barium indium oxide (Ba₂In₂O₅) (C2/c) was studied in r2SCAN, where its electron occupation of the 2p subshell per oxygen atom equals 5.1 and its O 2p-band center vs. VBM (occupied states) equals -1.60 eV.

Mobile electrons in BeZnO₂ (I4̄2d) was studied in HSE06 + spin-orbit coupling, where its S (300 K, doping 1e+18 cm⁻³) equals -372 μV/K, its S (300 K, doping 1e+19 cm⁻³) equals -185 μV/K and its S (300 K, doping 1e+20 cm⁻³) equals -55 μV/K.

Within HSEsol, the InAg₂Au(101̄0) surface (P3̄m1) (d_slab = 13.1 Å) is found to have a calculated energy gap of 0.00 eV.

Within r²SCAN+U, MoNb₂O₆ (C2/m) is found to have an effective mass of electrons of 2.50 m0.

Within r²SCAN+rVV10 with HSE06 band edges, the SrIn₂O₄ (001)/GaSe (0001) (P6₃/mmc) heterointerface, lattice match 2 is found to have a VBO (SrIn₂O₄ relative to GaSe) of -1.52 eV and a CBO (SrIn₂O₄ relative to GaSe) of 0.178 eV.

Within r2SCAN, Ir₂NbZrSr (I4̄m2) is found to have a B_0 of 132 GPa.

P21/m Pt6Si5(001) on Pnma GeSe(100) was studied in r²SCAN+rVV10 (remark: this method failed a lab check: work of separation), where its work of interfacial separation equals 1.18 J/m^2.

Mobile electrons in Nb₃S₅ (P1) was studied in r²SCAN + spin-orbit coupling (remark: The undoped crystal's own electrons and holes change the coefficient by 10 μV/K or more up to 10²¹ per cm³ at 300 K, up to 10²¹ at 600 K and up to 10²¹ at 900 K, and the second set's often at heavier doping and lower temperature too. Those values, of which some even have their sign reversed, hang on the overlap, and on giving electrons and holes the same relaxation time. r2SCAN can close a real gap. HSE06 gives these bands no gap), where its S (600 K, doping 1e+18 cm⁻³) equals 64 μV/K, its S (600 K, doping 1e+19 cm⁻³) equals 64 μV/K, its S (600 K, doping 1e+20 cm⁻³) equals 55 μV/K and its S (600 K, doping 1e+21 cm⁻³) equals -16 μV/K.

Within r2SCAN, Cu₂YSr (P4/mmm) is found to have a Re(ε) at 633 nm of 0.24 and an optical dielectric constant (imaginary part, 633 nm) of 7.2.

Cd₂MgTe₃ (Cc) was studied in r²SCAN+rVV10, where its elastic constant C11 equals 62.6 GPa, its elastic constant C12 equals 32.1 GPa, its elastic constant C13 equals 28.5 GPa, its elastic constant C22 equals 62.7 GPa, its elastic constant C23 equals 28.5 GPa and its elastic constant C33 equals 66.7 GPa.

Within r²SCAN+D3(BJ), CH₄N₂Se (P4/nmm) (under 0.5 GPa pressure) is found to have an effective mass of electrons of 0.76 m0.

SrPb2C3O9 (C2) was studied in PBEsol, where its volume equals 14.2 A^3/atom.

a ZrSi₂ (001)/hexagonal Co (101̄1) stack was studied in r²SCAN+rVV10, where its work of interfacial separation equals 3.53 J/m^2, its d_min (film–substrate) equals 2.25 Å and its Φ(ZrSi₂) − Φ(Co) equals -0.42 eV.

Within r²SCAN+rVV10, a CuMnAs (100)/Ba₃Nb₂O₈ (011̄2) stack (remark: this method failed a lab check: work of separation) is found to have a work of interfacial separation of 0.98 J/m^2.

Mg3InGaO6 (R3m) was studied in r2SCAN, where its main Raman peak position equals 626 cm⁻¹, its integrated intensity of the strongest Raman line as a percentage of the total equals 24, its scattering efficiency per unit path length and solid angle of the strongest Raman peak equals 19 ×10⁻⁹ per cm per sr, its total Raman efficiency S_tot equals 79 ×10⁻⁹ per cm per sr and its ⟨ε_∞⟩ equals 3.33.

Within HSE06, V₃SnCl₈ (R3̄m) is found to have a max. abs. magnetic moment per V atom (within atomic spheres) of 2.53 Bohr magnetons.